Within r2SCAN+U, ZnFeVO4 [Imma] is found to have a maximum local magnetic moment of 3.97 μ_B, a saturation magnetisation μ_0M_s of 0.47 T and a min(E_non-FM) − EFM of -64 meV per magnetic atom.